{"formula": "orthorhombic CuTiSi", "sg": "#62", "xc": "DFT (r2SCAN)", "ħω_p,a [eV]": 3.2, "ħω_p,b [eV]": 2.3, "Drude plasma energy ħω_p in the c direction [eV]": 2.4}
{"formula": "B2 OsTi", "sg": "#221", "xc": "DFT (r2SCAN)", "intraband plasma frequency Ω_p [eV]": 4.2, "Fermi-surface rms of the electron group velocity [×10⁶ m/s]": 0.77, "logarithmic average phonon frequency ω_log [meV]": 25, "coupling-weighted RMS phonon energy [meV]": 30, "product λ⟨ω²⟩ of electron-phonon coupling strength and mean-square phonon energy [meV²]": 75, "phonon energy at which the cumulative electron-phonon coupling λ(ω) reaches half its total [meV]": 29}